Simulation summary

| Crystal | Space group | Theory | Result |
|---|---|---|---|
| CaCdZn10 | P6/mmm, No. 191 | r2SCAN+rVV10 | unit cell volume 198.6 Å³; number of formula units Z 1 |
| LiYPt2Ga2 | P-3m1 | r²SCAN | conventional cell volume (Z = 1) 104.9 Å³; volume per atom 17.48 Å³ |
| RuPt3 | Pmmm, No. 47 | r²SCAN | volume of the unit cell (Z = 1) 59.27 Å³ |
| Ti2V2AlC3 | P63/mmc | r²SCAN | unit cell volume (16 atoms) 177.1 Å³ |
| HfPd | Cmcm | PET-OMAD-S (machine-learned potential) | unit cell volume (Z = 4) 144.7 Å³ |
| Ti2WAl9 | P4/mmm, No. 123 | PET-OMat-S (machine-learned potential) | conventional cell volume 187.7 Å³; number of atoms in the cell 12 |
| HfWN2 | P-6m2, No. 187 | PBE | cell volume V (4 atoms) 44.47 Å³ |
| CsIF | I4/mmm, No. 139 | r²SCAN | unit cell volume (12 atoms) 413.5 Å³; volume per atom 34.46 Å³ |
| Cs2AgZn2 | R-3m, No. 166 | r2SCAN+rVV10 | unit cell volume (hexagonal axes, Z = 3) 606.1 Å³ |
| A15 Mo3Re | - | r²SCAN | conventional cell volume (8 atoms) 124.4 Å³ |
| K11Cd2Sb5 | P-1, No. 2 | r2SCAN+rVV10 | unit cell volume (36 atoms) 1363 Å³ |
| Cd3ZrSe2Cl6 | P2, No. 3 | HSE06+D3 | volume of the unit cell 656.9 Å³; number of atoms in the cell 24; volume per atom 27.37 Å³ |